SevenNet-l3i5 (machine-learned potential) run on ScNi6Zn (space group P-6m2) finished: lowest optical phonon at the zone centre (negative if imaginary) = 100.5 cm⁻¹
r2SCAN meta-GGA run on Co2HfAl (space group Fm-3m) finished: log moment slope with log volume = 1.83, hydrostatic bulk modulus = 162 GPa
r²SCAN+U run on Ni2FeSbO6 (space group R3, No. 146) finished: magnetic moment = 0.0 μB/atom
r2SCAN meta-GGA run on (110) CoNi2Cu2Al5 surface (space group P4mm, No. 99), 4.1 Å film finished: surface energy = 1.6 J/m2
r²SCAN with HSE06 band edges run on alpha-cristobalite germanium(IV) oxide, fluorine incorporated on the oxygen sublattice (F_O) finished: emission width at 300 K (hole capture at charge -1) = 0.79 eV
PET-OMat-S (machine-learned potential) run on La3LuCo4Sn2 (space group Amm2, No. 38), at 4.5 GPa finished: volume = 20 Å³/atom
r2SCAN meta-GGA run on NiPd2Zn3 (space group P-3m1, No. 164) finished: interband ε2 (3 eV) = 8.0, interband ε2 (5 eV) = 6.2
vdW-DF3-opt1 run on (100) BaSc2As2 surface (space group I4/mmm, No. 139), 6.6 Å film finished: density of states within about 0.2 eV of the Fermi level = 1.304 states/eV per atom
r²SCAN with spin–orbit coupling run on In2Ti2O7 (space group C2/m, No. 12), negative charge carriers (e⁻) finished: highest power factor over relaxation time (300 K) = 24 ×10¹⁰ W/(m K² s), highest power factor over relaxation time (600 K) = 40 ×10¹⁰ W/(m K² s), highest power factor over relaxation time (900 K) = 46 ×10¹⁰ W/(m K² s)
r2SCAN meta-GGA run on Mg2SnSiN4 (space group I-42m, No. 121) finished: hole mass (harmonic mean over directions) = 1.377 m_e
r²SCAN with spin–orbit coupling run on AgMgGaF6 (space group P-31c, No. 163), negative charge carriers (e⁻) finished: highest power factor over relaxation time (300 K) = 3.0 ×10¹⁰ W/(m K² s), highest power factor over relaxation time (900 K) = 17 ×10¹⁰ W/(m K² s)
r2SCAN meta-GGA run on ZnCoON (space group P4/nmm, No. 129) finished: electron density of states mass = 4.3 m_e, effective density of conduction states at 300 K = 2.2e+20 per cm³, distance to the next conduction band of its spin = 0.00 eV, hole mass = 1.3 m_e, hole density of states mass = 3.2 m_e, effective density of valence states at 300 K = 1.4e+20 per cm³